First-principles data

La2PdCu3 [Pmm2]
functional: DFT-r2SCAN
N_5d(E_F) of La in states/(eV·La atom): 1.16
N_4f(E_F) of La in states/(eV·La atom): 0.11
N_4d(E_F) of Pd in states/(eV·Pd atom): 0.14
N_3d(E_F) of Cu in states/(eV·Cu atom): 0.082